| formula | space group | theory | result |
|---|---|---|---|
| tetragonal YbBi2O4Br | P4/mmm, #123 | r²SCAN | Bader volume averaged over Yb sites 12.0 Å3; Bader volume averaged over Bi sites 20.1 Å3; Bader volume averaged over O sites 13.1 Å3; Bader volume averaged over Br sites 32.5 Å3 |
| Sc2Fe3Sn | P63/mmc | r²SCAN | Bader volume averaged over Sc sites 11.7 Å3; Bader volume averaged over Fe sites 17.2 Å3; Bader volume averaged over Sn sites 23.9 Å3 |
| CsLaVSe4 | P21/m | r2SCAN+rVV10 | Bader volume averaged over Cs sites 39.0 Å3; Bader volume averaged over La sites 22.4 Å3; Bader volume averaged over V sites 11.1 Å3; Bader volume averaged over Se sites 37.4 Å3 |
| tetragonal Sc5Rh2PdIn2 | P4/mbm, #127 | r²SCAN | Bader volume averaged over Sc sites 12.0 Å3; Bader volume averaged over Rh sites 25.7 Å3; Bader volume averaged over Pd sites 30.2 Å3; Bader volume averaged over In sites 30.2 Å3 |
| cubic WFe2Be | Fm-3m, #225 | r²SCAN | Bader volume averaged over W sites 16.4 Å3; Bader volume averaged over Fe sites 13.5 Å3; Bader volume averaged over Be sites 3.5 Å3 |
| orthorhombic Sc2Co3 | Immm, #71 | r²SCAN | Bader volume averaged over Sc sites 11.4 Å3; Bader volume averaged over Co sites 17.9 Å3 |
| CeNiC2 | Amm2 | r²SCAN | Bader volume averaged over Ce sites 18.6 Å3; Bader volume averaged over Ni sites 12.6 Å3; Bader volume averaged over C sites 10.7 Å3 |
| monoclinic Na2PbRh2O6 | C2/m, #12 | r²SCAN | Bader volume averaged over Na sites 8.3 Å3; Bader volume averaged over Pb sites 15.2 Å3; Bader volume averaged over Rh sites 12.4 Å3; Bader volume averaged over O sites 13.9 Å3 |
| Na2Be2Si3O9 | Pnma | r²SCAN | Bader volume averaged over Na sites 9.5 Å3; Bader volume averaged over Be sites 1.4 Å3; Bader volume averaged over Si sites 2.8 Å3; Bader volume averaged over O sites 17.2 Å3 |
| triclinic SrMgV(PO4)2 | P-1, #2 | r2SCAN+U | Bader volume averaged over Sr sites 17.1 Å3; Bader volume averaged over Mg sites 5.1 Å3; Bader volume averaged over V sites 10.0 Å3; Bader volume averaged over P sites 2.8 Å3; Bader volume averaged over O sites 14.9 Å3 |
| Cu2Zn7Ga2 | C2/m | r²SCAN | Bader volume averaged over Cu sites 13.2 Å3; Bader volume averaged over Zn sites 14.1 Å3; Bader volume averaged over Ga sites 16.1 Å3 |
| CrCmO3 | Pnma | r2SCAN+U | Bader volume averaged over Cr sites 7.4 Å3; mean atomic basin volume of curium from Bader analysis 16.1 Å3; Bader volume averaged over O sites 11.3 Å3 |
| monoclinic Pt4AlSi3 | Pm, #6 | r²SCAN | Bader volume averaged over Pt sites 21.1 Å3; Bader volume averaged over Al sites 5.2 Å3; Bader volume averaged over Si sites 10.5 Å3 |
| orthorhombic Rh5Pt6Cu | Immm, #71 | r²SCAN | Bader volume averaged over Rh sites 13.6 Å3; Bader volume averaged over Pt sites 15.8 Å3; Bader volume averaged over Cu sites 10.1 Å3 |
| cubic Ba2ScCmO6 | Fm-3m, #225 | r²SCAN | Bader volume averaged over Ba sites 23.1 Å3; Bader volume averaged over Sc sites 8.2 Å3; mean atomic basin volume of curium from Bader analysis 13.9 Å3; Bader volume averaged over O sites 14.0 Å3 |
| tetragonal ZrNi15In4 | P4/mmm, #123 | r²SCAN | Bader volume averaged over Zr sites 11.9 Å3; Bader volume averaged over Ni sites 12.3 Å3; Bader volume averaged over In sites 14.1 Å3 |
| tetragonal BaEuCu2Te2F2 | P4mm, #99 | r²SCAN | Bader volume averaged over Ba sites 24.5 Å3; Bader volume averaged over Eu sites 19.7 Å3; Bader volume averaged over Cu sites 15.2 Å3; Bader volume averaged over Te sites 34.7 Å3; Bader volume averaged over F sites 14.3 Å3 |
| Rb2KSbSe4 | I-42m | r2SCAN+rVV10 | Bader volume averaged over Rb sites 28.3 Å3; Bader volume averaged over K sites 22.7 Å3; Bader volume averaged over Sb sites 22.4 Å3; Bader volume averaged over Se sites 41.6 Å3 |
| tetragonal ScIn | P4/mmm, #123 | r²SCAN | Bader volume averaged over Sc sites 13.8 Å3; Bader volume averaged over In sites 30.7 Å3 |
| La3HfPd12 | P4/mmm | r²SCAN | Bader volume averaged over La sites 18.0 Å3; Bader volume averaged over Hf sites 12.7 Å3; Bader volume averaged over Pd sites 18.2 Å3 |
| orthorhombic HfCuZn2 | Cmcm, #63 | r²SCAN | Bader volume averaged over Hf sites 15.1 Å3; Bader volume averaged over Cu sites 15.5 Å3; Bader volume averaged over Zn sites 15.3 Å3 |
| tetragonal Pd2AuBi | P4/mmm, #123 | r²SCAN | Bader volume averaged over Pd sites 17.1 Å3; Bader volume averaged over Au sites 19.3 Å3; Bader volume averaged over Bi sites 20.2 Å3 |
| MoCrAl | I4mm | r²SCAN | Bader volume averaged over Mo sites 19.6 Å3; Bader volume averaged over Cr sites 12.9 Å3; Bader volume averaged over Al sites 10.4 Å3 |
| tetragonal V5Si4 | P41212, #92 | r²SCAN | Bader volume averaged over V sites 10.4 Å3; Bader volume averaged over Si sites 16.6 Å3 |
| HgZn3Se4 | Pmn21 | r2SCAN+rVV10 | Bader volume averaged over Hg sites 25.8 Å3; Bader volume averaged over Zn sites 14.6 Å3; Bader volume averaged over Se sites 30.4 Å3 |
| tetragonal RuPd | P4/nmm, #129 | r²SCAN | Bader volume averaged over Ru sites 13.5 Å3; Bader volume averaged over Pd sites 14.9 Å3 |
| rhombohedral Ti2Fe3Sb2 | R3m, #160 | r²SCAN | Bader volume averaged over Ti sites 10.5 Å3; Bader volume averaged over Fe sites 13.8 Å3; Bader volume averaged over Sb sites 22.2 Å3 |
| tetragonal RbKGa3 | I4/mmm, #139 | r²SCAN | Bader volume averaged over Rb sites 30.2 Å3; Bader volume averaged over K sites 23.3 Å3; Bader volume averaged over Ga sites 29.6 Å3 |
| Ca6ZnIn5 | Cmmm | r²SCAN | Bader volume averaged over Ca sites 15.6 Å3; Bader volume averaged over Zn sites 33.8 Å3; Bader volume averaged over In sites 41.1 Å3 |
| monoclinic Rb4SnSiS6 | Cm, #8 | r2SCAN+rVV10 | Bader volume averaged over Rb sites 29.1 Å3; Bader volume averaged over Sn sites 18.9 Å3; Bader volume averaged over Si sites 6.1 Å3; Bader volume averaged over S sites 37.8 Å3 |
| Ag6SeSF2 | P1 | r²SCAN | Bader volume averaged over Ag sites 19.1 Å3; Bader volume averaged over Se sites 25.0 Å3; Bader volume averaged over S sites 20.7 Å3; Bader volume averaged over F sites 13.5 Å3 |
| tetragonal RuCuZn | P4/nmm, #129 | r²SCAN | Bader volume averaged over Ru sites 14.5 Å3; Bader volume averaged over Cu sites 12.2 Å3; Bader volume averaged over Zn sites 11.8 Å3 |